First-principles data

- Nb₂WSi₆ (space group #21), with the lattice vectors of V₂WSi₆: PBEsol+DMFT electronic specific heat coefficient 7.299 mJ/(mol K²)
- RbSrMg₄ (space group #216): r²SCAN min. optical phonon freq. at Γ (imag. as negative) 91.75 cm-1, average linear thermal expansion coefficient at 300 K 26.34 ppm/K, mode-averaged Grüneisen parameter at T = 300 K 1.374, Cp at 300 K 153.24 J/(mol K), absolute entropy at 298.15 K 250.92 J/(mol K)
- WIr (space group #123): GGA-PBEsol absolute entropy at 298.15 K 70.88 J/(mol K)
- NiCu₃ (space group #221): r²SCAN vibrational entropy at 50 K 6.8 J/(mol K), vibrational entropy at 100 K 33.2 J/(mol K), vibrational entropy at 200 K 84.0 J/(mol K), vibrational entropy at 298 K 120.0 J/(mol K), vibrational entropy at 600 K 186.8 J/(mol K), vibrational entropy at 1000 K 237.2 J/(mol K)
- Hf₃VP₄ (space group #156), with the lattice vectors of Hf₃TiP₄: PBEsol+DMFT electronic specific heat coefficient 19.632 mJ/(mol K²)
- V₂Sn₃S₆Se₄ (space group #156), +1% uniaxial strain parallel to [112̄0]: PBEsol+DMFT electronic specific heat coefficient 71.35 mJ/(mol K²)
- SrEuNbVO₆ (space group #1): r2SCAN+U distance to the convex hull 4 meV per atom, density of states at the Fermi energy 0.42 per eV per atom, Sommerfeld constant without mass enhancement 9.9 mJ/(mol K²), mass density 6.43 g/cm3
- MgRuO4 (space group Pnc2): r²SCAN vibrational entropy at 50 K 3.6 J/(mol K), vibrational entropy at 100 K 17.4 J/(mol K), vibrational entropy at 200 K 58.8 J/(mol K), vibrational entropy at 298 K 98.4 J/(mol K), vibrational entropy at 600 K 187.2 J/(mol K), vibrational entropy at 1000 K 259.8 J/(mol K)
- Ni₅AuSe₈ (space group #216): r²SCAN distance to the convex hull 35 meV per atom, cohesive energy per atom 3.64 eV atom⁻¹, density of states at the Fermi energy 0.54 per eV per atom, Sommerfeld constant without mass enhancement 17.8 mJ/(mol K²), mass density 7.11 g/cm3, ΔEf with SOC -0.295 eV atom⁻¹
- PtP₂ (space group #58): r²SCAN vibrational entropy at 50 K 3.3 J/(mol K), vibrational entropy at 100 K 14.4 J/(mol K), vibrational entropy at 200 K 40.8 J/(mol K), vibrational entropy at 298 K 63.6 J/(mol K), vibrational entropy at 600 K 110.7 J/(mol K), vibrational entropy at 1000 K 147.6 J/(mol K)
- VWTiRu (space group #216): r²SCAN min. optical phonon freq. at Γ (imag. as negative) 194.2 cm-1, average linear thermal expansion coefficient at 300 K 6.698 ppm/K, mode-averaged Grüneisen parameter at T = 300 K 1.814, Cp at 300 K 94.16 J/(mol K), absolute entropy at 298.15 K 113.36 J/(mol K)
- LiZr₂Cd₅ (space group #139): r²SCAN distance to the convex hull 0.0 meV per atom, cohesive energy per atom 2.47 eV atom⁻¹, density of states at the Fermi energy 0.52 per eV per atom, Sommerfeld constant without mass enhancement 9.68 mJ/(mol K²), mass density 7.64 g/cm3
- Zr₈O₃N (space group #12): r²SCAN distance to the convex hull 56 meV per atom, cohesive energy per atom 6.68 eV atom⁻¹, density of states at the Fermi energy 0.27 per eV per atom, Sommerfeld constant without mass enhancement 7.7 mJ/(mol K²), mass density 6.77 g/cm3
- CuInSTe (space group #24): r²SCAN min. optical phonon freq. at Γ (imag. as negative) 58.20 cm-1, average linear thermal expansion coefficient at 300 K 8.873 ppm/K, mode-averaged Grüneisen parameter at T = 300 K 1.018, Cp at 300 K 95.52 J/(mol K), absolute entropy at 298.15 K 155.92 J/(mol K)
- Al6Pd5Ni (space group Immm): PBEsol+DMFT electronic specific heat coefficient 9.18 mJ/(mol K²)
- Zn₁₃Ga₃ (space group #38): r²SCAN distance to the convex hull 28 meV per atom, cohesive energy per atom 1.70 eV atom⁻¹, density of states at the Fermi energy 0.25 per eV per atom, Sommerfeld constant without mass enhancement 9.4 mJ/(mol K²), mass density 6.39 g/cm3
- Sc₃Mg₃IrGe₂ (space group #189): r²SCAN distance to the convex hull 0.0 meV per atom, cohesive energy per atom 4.27 eV atom⁻¹, density of states at the Fermi energy 0.48 per eV per atom, Sommerfeld constant without mass enhancement 10.08 mJ/(mol K²), mass density 5.28 g/cm3, ΔEf with SOC -0.701 eV atom⁻¹
- LiBa₃GaP₂H₂S (space group #25): a learned potential, harmonic, at constant volume, without any electrons' part, on a structure that the potential relaxed and DFT didn't constant-volume heat capacity CV at 298 K (MLIP, harmonic approximation) 198 J/(mol K)
- MgPd2Pt (space group Fm-3m): r²SCAN distance to the convex hull 97 meV per atom, cohesive energy per atom 4.32 eV atom⁻¹, density of states at the Fermi energy 0.38 per eV per atom, Sommerfeld constant without mass enhancement 3.56 mJ/(mol K²), mass density 11.63 g/cm3, ΔEf with SOC -0.425 eV atom⁻¹
- HfGa₂Al₃ (space group #115): r²SCAN distance to the convex hull 76 meV per atom, cohesive energy per atom 4.03 eV atom⁻¹, density of states at the Fermi energy 0.30 per eV per atom, Sommerfeld constant without mass enhancement 4.26 mJ/(mol K²), mass density 6.20 g/cm3, ΔEf with SOC -0.224 eV atom⁻¹
- LaY2Sn (space group Cmcm): r²SCAN distance to the convex hull 49 meV per atom, cohesive energy per atom 4.39 eV atom⁻¹, density of states at the Fermi energy 0.80 per eV per atom, Sommerfeld constant without mass enhancement 7.52 mJ/(mol K²), mass density 5.52 g/cm3, ΔEf with SOC -0.532 eV atom⁻¹
- melt-quenched amorphous hafnium silicon oxynitride (Si/(Hf+Si) = 0.43, N/(N+O) = 0.12): r2SCAN+rVV10 (remark: a learned potential made the glass) S_vib at T = 300 K 2.09 k_B per atom, E_ZPE 83.8 meV per atom
- NdAu₂In₄ (space group #62): r²SCAN (remark: 4f levels left out) distance to the convex hull 12 meV per atom, density of states at the Fermi energy 0.27 per eV per atom, Sommerfeld constant without mass enhancement 4.55 mJ/(mol K²), mass density 10.26 g/cm3, ΔEf with SOC -0.530 eV atom⁻¹
- Cs3Ag2SrBr9 (space group P-3m1): r2SCAN+rVV10 distance to the convex hull 56 meV per atom, cohesive energy per atom 3.04 eV atom⁻¹, density of states at the Fermi energy 0.30 per eV per atom, Sommerfeld constant without mass enhancement 10.5 mJ/(mol K²), mass density 4.61 g/cm3
- ScPtCu₄ (space group #216): r²SCAN distance to the convex hull 20 meV per atom, cohesive energy per atom 4.63 eV atom⁻¹, density of states at the Fermi energy 0.76 per eV per atom, Sommerfeld constant without mass enhancement 10.74 mJ/(mol K²), mass density 10.27 g/cm3, ΔEf with SOC -0.412 eV atom⁻¹
- Y₃PdO (space group #63): r²SCAN distance to the convex hull 59 meV per atom, cohesive energy per atom 5.47 eV atom⁻¹, density of states at the Fermi energy 0.73 per eV per atom, Sommerfeld constant without mass enhancement 8.60 mJ/(mol K²), mass density 6.22 g/cm3
- VCr₂Pd (space group #40): PBEsol+DMFT electronic specific heat coefficient 25.208 mJ/(mol K²)
- NiGaAl (space group F-43m): PBEsol+DMFT electronic specific heat coefficient 2.997 mJ/(mol K²)
- Zr2Cd (space group I4/mmm): r²SCAN vibrational entropy at 50 K 14.7 J/(mol K), vibrational entropy at 100 K 45.6 J/(mol K), vibrational entropy at 200 K 90.0 J/(mol K), vibrational entropy at 298 K 118.5 J/(mol K), vibrational entropy at 600 K 169.8 J/(mol K), vibrational entropy at 1000 K 207.9 J/(mol K)
- fergusonite LuNbO4 (space group C2/c): r²SCAN heat capacity at constant volume (50 K) 18.6 J/(mol K), heat capacity at constant volume (100 K) 49.2 J/(mol K), heat capacity at constant volume (200 K) 90.6 J/(mol K), heat capacity at constant volume (298 K) 113.4 J/(mol K), heat capacity at constant volume (600 K) 138.0 J/(mol K), heat capacity at constant volume (1000 K) 145.2 J/(mol K)
- BaAu₂GaAl (space group #119): r²SCAN distance to the convex hull 56 meV per atom, cohesive energy per atom 3.69 eV atom⁻¹, density of states at the Fermi energy 0.54 per eV per atom, Sommerfeld constant without mass enhancement 6.40 mJ/(mol K²), mass density 8.97 g/cm3, ΔEf with SOC -0.652 eV atom⁻¹
- Ti₅Co₄Au (space group #123): r²SCAN distance to the convex hull 34 meV per atom, cohesive energy per atom 4.96 eV atom⁻¹, density of states at the Fermi energy 0.64 per eV per atom, Sommerfeld constant without mass enhancement 15.1 mJ/(mol K²), mass density 7.94 g/cm3, ΔEf with SOC -0.395 eV atom⁻¹